Calculated properties

Compound  Space group  Case  Theory  Remark  Result
La3NSe3  P21/c  -  r2SCAN+rVV10  -  electron effective mass at 17° from the a axis 0.71 m_0; electron effective mass at 17° from the normal to the ab plane 0.98 m_0; electron effective mass along [010] 1.1 m_0
Mg$_2$Au$_8$Sn  Immm  -  r²SCAN  -  n(Au 5d) per atom summed over filled states 9.8; Au 5d-band center vs. E$_F$ (occupied states) -4.66 eV; n(Sn 5s) per atom summed over filled states 1.6; Sn 5s-band center vs. E$_F$ (occupied states) -8.01 eV; n(Sn 5p) per atom summed over filled states 3.1; Sn 5p-band center vs. E$_F$ (occupied states) -4.18 eV
rock-salt niobium(IV) carbide  -  +0.8% biaxial strain in the (110) plane  PBEsol+DMFT  -  largest long-lived d-shell local moment in the paramagnetic state 0.000 Bohr magnetons; largest equal-time local magnetic moment of any d shell 1.654 Bohr magnetons; ratio of the quasiparticle effective mass to the band mass 1.057
Sr$_2$ZnPdO$_5$  Cmc2$_1$  O self-interstitial, in equilibrium with the phases into which the crystal would decompose  r2SCAN with HSE06 band edges  further charges may be stable  midgap formation energy 1.18 eV
Fr$_2$HgPdCl$_6$  I4/mmm  -  r2SCAN+rVV10  -  theoretical lowest direct bandgap 1.37 eV; theoretical E$_g$ (with SOC) 1.21 eV; theoretical lowest direct energy gap with spin–orbit effects 1.35 eV
Ca$_5$Ag$_3$/AlGaAs$_2$ (001) metal-semiconductor junction  -  -  r2SCAN with HSE06 band edges  this method failed its lab check  Schottky barrier to the conduction band 0.81 eV; Schottky barrier to the valence band 0.93 eV
Sc7Ru2Te2  Imm2  -  r²SCAN  -  density of states at the Fermi energy 0.54 per eV per atom
P42/mnm MgF2(110) on P42/mnm TiO2(110), fit 4  -  -  r2SCAN+rVV10  -  W$_{sep}$ 0.772 J m-2; closest atomic contact across the interface 1.92 angstrom; dipole potential step across the interface 0.734 eV
Ba$_2$PdCmO$_6$  Fm$\bar{3}$m  -  r²SCAN  -  position of the highest-frequency peak in the oxygen NQR spectrum 2.23 MHz
(110)-oriented Ir$_4$GaAl$_2$ surface  I4/mmm  -  r²SCAN  -  electron work function 5.08 eV
Ca$_3$TeSe$_2$  P$\bar{3}$m1  at 300 K  r2SCAN+rVV10  -  phonon frequency at which cumulative κ$_{lat}$ reaches 50% of the total 60 cm-1; phonon frequency at which cumulative κ$_{lat}$ reaches 90% of the total 127 cm-1
tetrapotassium cadmium hexachloride (K$_4$CdCl$_6$)  R$\bar{3}$c  -  r2SCAN+rVV10  -  compression modulus 22 GPa
Ca$_2$YPt$_4$Ga$_3$  P$\bar{4}$m2  -  r²SCAN  -  plasma energy ħω_p 3.21 eV; √⟨v_F²⟩ 4.21 ×10⁵ m/s; resistivity–mean free path product (ρλ) 21.4 ×10⁻¹⁶ Ω m²; lowest free-carrier plasma energy 2.90 eV; maximum Drude plasma frequency 3.35 eV; ρ × λ (best axis) 18.6 ×10⁻¹⁶ Ω m²
MnGe$_4$S$_5$  I4  on the lattice of MnGe4Se5  PBEsol+DMFT  -  largest long-lived d-shell local moment in the paramagnetic state 4.758 Bohr magnetons; largest equal-time local magnetic moment of any d shell 4.785 Bohr magnetons
(100)-oriented Cu$_7$Ge surface  Fm$\bar{3}$m  -  r²SCAN  -  surface formation energy 1.51 J m-2
Cu11ZnGa4  Cmm2  (100) surface, slab: large  RPBE  relaxed again to a volume 8% larger than its try's  RPBE adsorption energy of H -0.18 eV; RPBE adsorption energy of CH$_3$ 1.22 eV; difference in adsorption energy (H minus CH$_3$) calculated with the RPBE functional -1.41 eV